TbP [Fm-3m] was studied in r2SCAN with spin–orbit coupling (remark: The undoped crystal's own electrons and holes change the coefficient by 10 μV/K or more up to 10²⁰ per cm³ at 300 K, up to 10²¹ at 600 K and up to 10²¹ at 900 K, and the second set's often at heavier doping and lower temperature too. Those values, of which some even have their sign reversed, hang on the overlap, and on giving electrons and holes the same relaxation time. r2SCAN can close a real gap. In the DFT code and without spin-orbit coupling, HSE06 gives these bands no gap), where its 300 K intrinsic carrier concentration equals 3e+20 per cm³, its 600 K intrinsic carrier concentration equals 3.2e+20 per cm³ and its 900 K intrinsic carrier concentration equals 3.5e+20 per cm³.
SrPdF4 [No. 140] was studied in r2SCAN with spin–orbit coupling (remark: The undoped crystal's own electrons and holes change the coefficient by 10 μV/K or more up to 10¹⁸ per cm³ at 900 K, and the second set's often at heavier doping and lower temperature too. Those values hang on the gap, and on giving electrons and holes the same relaxation time. r2SCAN usually makes a gap too narrow. HSE06 gives these bands a gap of 3.58 eV; The holes are so heavy that they may hop rather than move in bands, which the calculation assumes), where its 900 K intrinsic carrier concentration equals 8.5e+16 per cm³.
NaZnAs [No. 129] was studied in r2SCAN with spin–orbit coupling (remark: The undoped crystal's own electrons and holes change the coefficient by 10 μV/K or more up to 10¹⁸ per cm³ at 900 K, and the second set's often at heavier doping and lower temperature too. Those values hang on the gap, and on giving electrons and holes the same relaxation time. r2SCAN usually makes a gap too narrow), where its 600 K intrinsic carrier concentration equals 1.1e+16 per cm³ and its 900 K intrinsic carrier concentration equals 3.7e+17 per cm³.
Within r2SCAN with spin–orbit coupling, Hg2CdTe2Se [No. 36] (remark: The undoped crystal's own electrons and holes change the coefficient by 10 μV/K or more up to 10¹⁹ per cm³ at 300 K, up to 10²⁰ at 600 K and up to 10²⁰ at 900 K, and the second set's often at heavier doping and lower temperature too. Those values, of which some even have their sign reversed, hang on the gap, and on giving electrons and holes the same relaxation time. r2SCAN can close a real gap. HSE06 gives these bands a gap of 0.25 eV) is found to have a 300 K intrinsic carrier concentration of 6.2e+17 per cm³, a 600 K intrinsic carrier concentration of 2.7e+18 per cm³ and a 900 K intrinsic carrier concentration of 6.6e+18 per cm³.
Within r2SCAN with spin–orbit coupling, Rb5InPb8 [No. 166] (remark: The undoped crystal's own electrons and holes change the coefficient by 10 μV/K or more up to 10¹⁹ per cm³ at 600 K and up to 10²⁰ at 900 K, and the second set's often at heavier doping and lower temperature too. Those values hang on the gap, and on giving electrons and holes the same relaxation time. r2SCAN usually makes a gap too narrow. HSE06 gives these bands a gap of 0.50 eV) is found to have a 300 K intrinsic carrier concentration of 1.9e+16 per cm³, a 600 K intrinsic carrier concentration of 3.2e+18 per cm³ and a 900 K intrinsic carrier concentration of 2.3e+19 per cm³.
Sn5TeS4 [C2/m] was studied in r2SCAN with spin–orbit coupling (remark: The undoped crystal's own electrons and holes change the coefficient by 10 μV/K or more up to 10¹⁹ per cm³ at 300 K, up to 10¹⁹ at 600 K and up to 10²⁰ at 900 K, and the second set's often at heavier doping and lower temperature too. Those values hang on the gap, and on giving electrons and holes the same relaxation time. r2SCAN can close a real gap. HSE06 gives these bands no gap), where its 300 K intrinsic carrier concentration equals 2.5e+18 per cm³, its 600 K intrinsic carrier concentration equals 1.2e+19 per cm³ and its 900 K intrinsic carrier concentration equals 3.1e+19 per cm³.
SrIr2Ge2 [No. 139] was studied in HSE06 with spin–orbit coupling, where its 300 K intrinsic carrier concentration equals 3.8e+21 per cm³, its 600 K intrinsic carrier concentration equals 3.8e+21 per cm³ and its 900 K intrinsic carrier concentration equals 3.9e+21 per cm³.
Ba2AuAs [Fm-3m] was studied in r2SCAN with spin–orbit coupling (remark: The undoped crystal's own electrons and holes change the coefficient by 10 μV/K or more up to 10¹⁸ per cm³ at 600 K and up to 10¹⁹ at 900 K, and the second set's often at heavier doping and lower temperature too. Those values hang on the gap, and on giving electrons and holes the same relaxation time. r2SCAN usually makes a gap too narrow. HSE06 gives these bands a gap of 0.86 eV), where its 600 K intrinsic carrier concentration equals 5.9e+16 per cm³ and its 900 K intrinsic carrier concentration equals 1.5e+18 per cm³.
RbAgF3 [No. 140] was studied in r2SCAN with spin–orbit coupling (remark: The undoped crystal's own electrons and holes change the coefficient by 10 μV/K or more up to 10²¹ per cm³ at 300 K, up to 10²¹ at 600 K and up to 10²¹ at 900 K, and the second set's often at heavier doping and lower temperature too. Those values, of which some even have their sign reversed, hang on the overlap, and on giving electrons and holes the same relaxation time. r2SCAN can close a real gap. HSE06 gives these bands no gap), where its 300 K intrinsic carrier concentration equals 1.3e+21 per cm³, its 600 K intrinsic carrier concentration equals 1.4e+21 per cm³ and its 900 K intrinsic carrier concentration equals 1.5e+21 per cm³.
Within r2SCAN with spin–orbit coupling, LiMgAuSn [No. 216] (remark: The undoped crystal's own electrons and holes change the coefficient by 10 μV/K or more up to 10²⁰ per cm³ at 300 K, up to 10²¹ at 600 K and up to 10²¹ at 900 K, and the second set's often at heavier doping and lower temperature too. Those values, of which some even have their sign reversed, hang on the overlap, and on giving electrons and holes the same relaxation time. r2SCAN can close a real gap. HSE06 gives these bands no gap) is found to have a 300 K intrinsic carrier concentration of 1e+21 per cm³, a 600 K intrinsic carrier concentration of 1e+21 per cm³ and a 900 K intrinsic carrier concentration of 1.1e+21 per cm³.
Within r2SCAN with spin–orbit coupling, indium monosulfide [No. 58] is found to have a 900 K intrinsic carrier concentration of 1.2e+15 per cm³.
Within HSE06 with spin–orbit coupling, LiYCu2P2 [No. 164] is found to have a 300 K intrinsic carrier concentration of 1.4e+20 per cm³, a 600 K intrinsic carrier concentration of 1.5e+20 per cm³ and a 900 K intrinsic carrier concentration of 1.8e+20 per cm³.